DFT results

tetragonal RbF<sub>2</sub> (space group I4/mmm, No. 139)
functional: r2SCAN meta-GGA
density of states within about 0.2 eV of the Fermi level: 1.411 states/eV per atom
mean Fermi velocity: 1.173 10⁵ m/s

cubic CoTi (space group Pm-3m, No. 221), biaxially strained by -1% in the (110) plane
functional: rev-vdW-DF2
density of states within about 0.2 eV of the Fermi level: 1.227 states/eV per atom
mean Fermi velocity: 3.191 10⁵ m/s
spin polarisation near the Fermi level: 4.60 %
largest spin moment on one atom: 0.624 μB

Ti5Cr (space group Cmmm)
functional: vdW-DF3-opt1
density of states within about 0.2 eV of the Fermi level: 1.284 states/eV per atom

BaSrAg4Ge2Si2 (space group Amm2)
functional: r2SCAN meta-GGA
density of states within about 0.2 eV of the Fermi level: 0.323 states/eV per atom

monoclinic V<sub>2</sub>NbHfC<sub>4</sub> (space group P2/m, No. 10)
functional: HSE06 hybrid DFT
density of states within about 0.2 eV of the Fermi level: 0.352 states/eV per atom

monoclinic Y<sub>2</sub>LaCaTe<sub>4</sub> (space group P2/m, No. 10), [001] axis strained uniaxially by +1.6%
functional: DFT (PBEsol)
density of states within about 0.2 eV of the Fermi level: 0.523 states/eV per atom
energy relative to the unstrained cell: 0.977 meV/atom
uniaxial stress, positive in tension: 0.655 GPa

rhombohedral TiHfCN (space group R3m, No. 160)
functional: DFT-LDA
density of states within about 0.2 eV of the Fermi level: 0.313 states/eV per atom
mean Fermi velocity: 6.453 10⁵ m/s

tetragonal BiAgSr<sub>2</sub> (space group P4/mmm, No. 123), relaxed from P4/mmm polymorph 1
functional: rSCAN
density of states within about 0.2 eV of the Fermi level: 0.496 states/eV per atom
mean Fermi velocity: 6.702 10⁵ m/s

orthorhombic Rh<sub>5</sub>Hf (space group Cmmm, No. 65), biaxially strained by +1.5% in the (100) plane
functional: DFT (PBEsol)
density of states within about 0.2 eV of the Fermi level: 1.167 states/eV per atom
energy relative to the unstrained cell: 7.039 meV/atom
mean in-plane stress, positive in tension: 5.161 GPa

tetragonal Ir<sub>3</sub>MoTi<sub>4</sub> (space group P4/mmm, No. 123)
functional: r2SCAN meta-GGA
density of states within about 0.2 eV of the Fermi level: 0.798 states/eV per atom

Cu3AuPd6 (space group C2)
functional: mBEEF
remark: doubtful: the average over energy may be far from the value at the Fermi level itself, and can even change the other way
density of states within about 0.2 eV of the Fermi level: 0.905 states/eV per atom

tetragonal Zn<sub>4</sub>Ag<sub>4</sub>Li (space group I4/mmm, No. 139)
functional: r2SCAN meta-GGA
density of states within about 0.2 eV of the Fermi level: 0.245 states/eV per atom
shear modulus (Hill average): 28.30 GPa
Young's modulus (Hill average): 76.84 GPa
elastic constant C11: 140.4 GPa
elastic constant C12: 41.19 GPa
elastic constant C13: 83.43 GPa

half-Heusler PtMgSb, biaxially strained by -1% in the (110) plane
functional: r2SCAN meta-GGA
density of states within about 0.2 eV of the Fermi level: 0.384 states/eV per atom
mean Fermi velocity: 8.521 10⁵ m/s
energy relative to the unstrained cell: 2.180 meV/atom
mean in-plane stress, positive in tension: -1.738 GPa

rhombohedral GaAl<sub>4</sub>P<sub>4</sub>Bi (space group R3m, No. 160)
functional: r2SCAN meta-GGA
density of states within about 0.2 eV of the Fermi level: 0.078 states/eV per atom

monoclinic SnIrSe<sub>4</sub> (space group C2/m, No. 12), atomically thin sheet, 2L
functional: HSE06+D3(BJ)
density of states within about 0.2 eV of the Fermi level: 0.434 states/eV per atom

BaVNiAs2 (space group I-4m2)
functional: DFT (PBEsol)
density of states within about 0.2 eV of the Fermi level: 0.497 states/eV per atom
spin polarisation near the Fermi level: 64.14 %
shear modulus (Hill average): 38.45 GPa
Young's modulus (Hill average): 98.17 GPa
elastic constant C11: 132.1 GPa
elastic constant C12: 45.27 GPa

trigonal ordered Sn<sub>0.5</sub>Ge<sub>0.125</sub>Si<sub>0.375</sub> (space group P3m1, No. 156)
functional: HSE06 hybrid DFT
density of states within about 0.2 eV of the Fermi level: 0.145 states/eV per atom

cubic In<sub>6</sub>K (space group Pm-3m, No. 221)
functional: N12
density of states within about 0.2 eV of the Fermi level: 0.434 states/eV per atom
elastic constant C11: 45.41 GPa
elastic constant C12: 3.74 GPa
elastic constant C44: -2.44 GPa

cubic Cu<sub>3</sub>AsSe<sub>4</sub> (space group P-43m, No. 215), pressurized to 1.5 GPa
functional: HSE06 hybrid DFT
density of states within about 0.2 eV of the Fermi level: 0.142 states/eV per atom

VWB2 (space group Amm2)
functional: DFT (PBEsol)
density of states within about 0.2 eV of the Fermi level: 0.442 states/eV per atom
mean Fermi velocity: 4.728 10⁵ m/s

rhombohedral Fe<sub>3</sub>Pt<sub>2</sub>Pd<sub>3</sub> (space group R-3m, No. 166)
functional: r2SCAN meta-GGA
remark: not the ground state
density of states within about 0.2 eV of the Fermi level: 0.610 states/eV per atom
spin polarisation near the Fermi level: -55.32 %
largest spin moment on one atom: 3.345 μB

tetragonal Pd<sub>6</sub>MnNb (space group P4/mmm, No. 123), pressurized to 10 GPa
functional: OFR2
density of states within about 0.2 eV of the Fermi level: 0.332 states/eV per atom
spin polarisation near the Fermi level: 25.76 %
largest spin moment on one atom: 4.018 μB

Sr3Al2In4 (space group C2/m)
functional: optB86b-vdW
density of states within about 0.2 eV of the Fermi level: 0.399 states/eV per atom

trigonal WTaSe<sub>3</sub>Te (space group P3m1, No. 156)
functional: HSE06 hybrid DFT
density of states within about 0.2 eV of the Fermi level: 0.389 states/eV per atom

orthorhombic LaGaAsBi (space group C222<sub>1</sub>, No. 20), keeping the LaGaSbBi lattice
functional: r2SCAN meta-GGA
remark: doubtful
density of states within about 0.2 eV of the Fermi level: 0.051 states/eV per atom

cubic Rh<sub>7</sub>Co (space group Fm-3m, No. 225)
functional: TM
remark: not the ground state
density of states within about 0.2 eV of the Fermi level: 1.194 states/eV per atom
spin polarisation near the Fermi level: -1.19 %
largest spin moment on one atom: 2.092 μB

rhombohedral SnInCu (space group R-3m, No. 166)
functional: SOGGA11
density of states within about 0.2 eV of the Fermi level: 0.401 states/eV per atom

tetragonal Zn<sub>2</sub>Au<sub>3</sub> (space group I4/mmm, No. 139)
functional: DFT-LDA
density of states within about 0.2 eV of the Fermi level: 0.256 states/eV per atom

tetragonal Pt<sub>3</sub>Ir<sub>5</sub> (space group P4/mmm, No. 123), pressurized to 5 GPa
functional: DFT (PBEsol)
density of states within about 0.2 eV of the Fermi level: 1.224 states/eV per atom

cubic RhIrMnHf (space group F-43m, No. 216)
functional: DFT (PBEsol)
density of states within about 0.2 eV of the Fermi level: 0.334 states/eV per atom
mean Fermi velocity: 3.877 10⁵ m/s
spin polarisation near the Fermi level: -41.94 %
shear modulus (Hill average): 68.12 GPa
Young's modulus (Hill average): 184.4 GPa
elastic constant C11: 253.4 GPa

cubic NpS (space group Fm-3m, No. 225)
functional: DFT (PBEsol)
density of states within about 0.2 eV of the Fermi level: 3.019 states/eV per atom
mean Fermi velocity: 1.137 10⁵ m/s
spin polarisation near the Fermi level: 78.78 %
largest spin moment on one atom: 3.268 μB
measured: ordered moment = 0.9 μB (NaCl type, for Np)

orthorhombic AgAu<sub>5</sub> (space group Cmmm, No. 65)
functional: HSE06 hybrid DFT
density of states within about 0.2 eV of the Fermi level: 0.225 states/eV per atom